rock-salt HfN was studied in PET-OMAD-S (machine-learned potential), where its mean linear thermal expansivity at 300 K equals 5.400 10⁻⁶/K, its average Grüneisen parameter at 300 K equals 1.495, its C_p(300 K) equals 39.42 J/(mol K) and its absolute entropy at 298.15 K equals 44.58 J/(mol K). Measurements on it find a linear thermal expansion coefficient of 6.9 10⁻⁶/K (fcc), a heat capacity of 40.4 J/(mol K) and a standard entropy of 45.2 J/(mol K) (cubic, 298 K).